Simulation summary

Ba₂TiPbO₆ (Amm2, no. 38) was studied in PBEsol (remark: without LO-TO splitting), where its top zone-centre optical mode equals 682 1/cm.
Within HSE06, a disordered solid solution of As₂Te₁.₈₈₉Se₁.₁₁₁ (C2/m, no. 12) is found to have a band gap from the valence band maximum to the conduction band edge near k = (0.62, 0, −0.49) of 0.84 eV, a band gap from the valence band maximum to the conduction band edge near k = (0.03, 0, 0.31) of 0.85 eV, a band gap from the valence band maximum to the conduction band edge near k = (0.26, 0, −0.47) of 0.91 eV and a bandgap to the lowest conduction state at the zone-edge wave vector (1, 0, 0) of 0.99 eV.
Within r2SCAN, YUO₄ (R3̄m, no. 166) is found to have a max. atomic moment of 0.84 Bohr magnetons, a net magnetization of 0.00 T and an energy of the lowest non-ferromagnetic order relative to the ferromagnetic state of -5 meV per magnetic atom.
La4SnSe3 (I4/mmm) was studied in r2SCAN, where its density of states within about 0.2 eV of the Fermi energy equals 0.438 states/eV per atom.
Si (Ia-3) (-3% uniaxial strain along [110]) was studied in LDA, where its ΔE vs. the undeformed cell equals 8.308 meV per atom and its uniaxial normal stress (compression negative) equals -4.776 GPa.
Within r2SCAN, Ba₆Mg₅Ag (Cmmm, no. 65) is found to have an electric field gradient V_zz at Ag of 2.26 ×10²¹ V/m² and an asymmetry parameter of the electric field gradient at Ag of 0.67.
A defect pair of Al-site Ti and O-site F (Ti_Al–F_O) in sapphire (Al₂O₃) was studied in HSE06, where its metastable (0/-1) acceptor level above the valence band equals 7.75 eV, its metastable (0/-1) acceptor level below the conduction band equals 0.36 eV, its metastable (-1/-2) double acceptor level above the valence band equals 7.30 eV and its metastable (-1/-2) double acceptor level below the conduction band equals 0.81 eV.
MoCoRu₂ (P4/mmm, no. 123) was studied in r2SCAN, where its max. atomic-sphere spin moment m_s equals 1.24 Bohr magnetons.
Within r2SCAN, NaGeH (P2₁/m, no. 11) is found to have a shortest Ge–H distance of 1.61 Å and a shortest Na–H distance of 2.35 Å.
Within r2SCAN, Y₃Pt₂Zn₄ (C2/m, no. 12) is found to have a λ at the reflectance dip of 400 nm and a dip reflectivity R_dip of 34 %.
the 3C-SiC(110) surface (slab: large) was studied in the study of adsorption in HSE06 (starting from r2SCAN's structures), where its E_ads(O) from HSE06 equals 0.98 eV, its E_ads(S) from HSE06 equals -1.10 eV and its E_ads(O) − E_ads(S) (HSE06) equals 2.076 eV.
Within PET-OMat-S (machine-learned potential), Rb₂GeSeTe (P2₁/m, no. 11) is found to have a B_0 of 10 GPa.
Within r2SCAN, TbPtGe₂ (Immm, no. 71) is found to have a free-carrier plasma frequency of 3.43 eV, a root mean square (RMS) electron velocity on the Fermi surface of 5.64 ×10⁵ m/s, a ρλ of 25.6 ×10⁻¹⁶ Ω m², a smallest intraband plasma frequency of 2.44 eV, a maximum plasma frequency of 4.13 eV and a ρλ product along the best axis of 18.7 ×10⁻¹⁶ Ω m².
A Cl vacancy (V_Cl) in Ca(OH)Cl (P6₃mc, no. 186) (at the chemical potential limit most favorable to the defect) was studied in r2SCAN with HSE06 band edges (remark: further charges may be stable), where its defect formation energy ΔH_D,q (q = +1, E_F = E_V) equals -2.49 eV, its defect formation energy ΔH_D,q (q = 0, E_F = E_V) equals 2.67 eV and its defect formation energy ΔH_D,q (q = -1, E_F = E_V) equals 8.84 eV.
NiCoP₂O₇ (C2, no. 5) was studied in r2SCAN+U, where its B_0 equals 147 GPa.
Within r2SCAN, Heusler Rh₂CuSn is found to have a n(Sn 5p) per atom summed over filled states of 2.6 and a band center ε_5p − E_F of occupied Sn states of -4.23 eV.
Zr2TaB6 (P6/mmm) was studied in r2SCAN, where its ε′(633 nm) equals -0.62 and its ε″(633 nm) equals 15.
Within r2SCAN, HfWMn₂ (Fm3̄m, no. 225) is found to have a 450 nm reflectance of 62 %, a 550 nm reflectance of 63 %, a 633 nm reflectance of 61 % and a 650 nm reflectance of 61 %.
Within r2SCAN, MnNi₄Al (C2/m, no. 12) is found to have a 44 component of the elastic stiffness tensor in Voigt notation of 134 GPa, a 55 component of the elastic stiffness tensor in Voigt notation of 75.0 GPa, a 66 component of the elastic stiffness tensor in Voigt notation of 127 GPa, a 15 component of the elastic stiffness tensor in Voigt notation of 30.6 GPa, a 25 component of the elastic stiffness tensor in Voigt notation of 3.6 GPa and a 35 component of the elastic stiffness tensor in Voigt notation of -28.3 GPa.
Within HSE06, KCuIF (P3m1, no. 156) is found to have a computed min. direct gap of 3.13 eV, a computed band gap with SOC of 2.97 eV and a computed smallest direct gap including spin–orbit coupling (SOC) of 2.97 eV.
TlCoF5 (C2/c) was studied in r2SCAN+U, where its rate of change of the band gap with pressure equals 3.0 meV/GPa, its computed dE_g/d ln V equals -0.25 eV, its computed direct-gap volume deformation potential a_V equals -0.25 eV, its normalized volume derivative of the magnetic moment, (V/M)(dM/dV) equals 0.04 and its bulk modulus under hydrostatic loading equals 81.2 GPa.
Within r2SCAN+rVV10, tetragonal TaAs(103)/X₁-La₂SiO₅(100) (remark: this method failed a lab check: work of separation) is found to have an interfacial work of separation of 1.04 J m⁻².
Within r2SCAN, ZrCu4Au (F-43m) (remark: metallic, and in good metals electrons carry most of the heat) is found to have an electronic part of the thermal conductivity at 300 K derived from the electrical resistivity via the W–F law of 20 W/m·K, a B/G of 2.25, a longitudinal sound velocity v_L of 4.95 km s⁻¹, a speed of sound (transverse waves) of 2.61 km s⁻¹, a mean sound speed of 2.92 km s⁻¹, a Debye temperature of 363 K and a minimum phonon thermal conductivity of 0.98 W/m·K.
P-type transport in BaAgTeF (P4/nmm, no. 129) was studied in r2SCAN+SOC, where its thermoelectric power at 600 K and a carrier density of 1e+18 cm⁻³ equals 562 uV/K, its thermoelectric power at 600 K and a carrier density of 1e+19 cm⁻³ equals 364 uV/K, its thermoelectric power at 600 K and a carrier density of 1e+20 cm⁻³ equals 173 uV/K and its thermoelectric power at 600 K and a carrier density of 1e+21 cm⁻³ equals 63 uV/K.